First-principles data

Task: estimate the AM05 result for orthorhombic PdNa2F3Br in Amm2.
Answer: unit cell volume 236.2 Å³, number of atoms in the cell 14 and volume per atom 16.87 Å³

Task: estimate the SevenNet-0 (machine-learned potential) result for rhombohedral NiV in R-3m.
Answer: unit cell volume (hexagonal axes) 72.26 Å³ and number of atoms in the cell 6

Task: estimate the GGA-PBEsol result for hexagonal Ti3YN4 in P6_3/mmc.
Answer: unit cell volume (Z = 2) 164.5 Å³ and volume per atom 10.28 Å³

Task: estimate the r²SCAN result for Ir8B8I in C2/m.
Answer: unit cell volume (Z = 4) 1078 Å³

Task: estimate the r²SCAN result for hexagonal AlNi in P-6m2.
Answer: unit cell volume (2 atoms) 24.33 Å³ and volume per atom 12.16 Å³

Q: What does GGA-PBEsol give for CsCl-type PdMg in Pm-3m?
A: The unit cell volume is 31.28 Å³ and the number of formula units Z is 1.

Task: estimate the r2SCAN+rVV10 result for Ta2NiSe4 in P-3m1.
Answer: unit cell volume (7 atoms) 132.7 Å³

Task: estimate the r²SCAN result for tetragonal ZnCdSb3As in P4_1.
Answer: unit cell volume 749.8 Å³, number of formula units Z 4 and volume per atom 31.24 Å³

Q: What does r²SCAN give for cubic MgCoRuTa in F-43m?
A: The unit cell volume is 227.5 Å³, the number of formula units Z is 4 and the volume per atom is 14.22 Å³.

Task: estimate the SevenNet-0 (machine-learned potential) result for trigonal Al4Ga2P5As in P3m1.
Answer: unit cell volume (12 atoms) 255.2 Å³

Q: What does DFT-LDA give for monoclinic PbSe in C2/m?
A: The unit cell volume is 231.3 Å³ and the number of formula units Z is 4.

Task: estimate the r2SCAN+rVV10 result for monoclinic P2O2ClF3 in P2_1.
Answer: unit cell volume (16 atoms) 269.4 Å³

Q: What does Tersoff (force field) give for zinc-blende GaAs in F-43m?
A: The unit cell volume (8 atoms) is 180.6 Å³.

Q: What does r²SCAN give for rhombohedral BaPH in R3m?
A: The unit cell volume (hexagonal axes) is 224.0 Å³, the number of atoms in the cell is 9 and the volume per atom is 24.89 Å³.

Q: What does r²SCAN give for hexagonal InSc4GeC2 in P-6m2?
A: The unit cell volume is 140.8 Å³ and the number of atoms in the cell is 8.

Q: What does r2SCAN+rVV10 give for orthorhombic GaCuCs2Cl6 in Imm2?
A: The unit cell volume is 516.0 Å³, the number of formula units Z is 2 and the volume per atom is 25.80 Å³.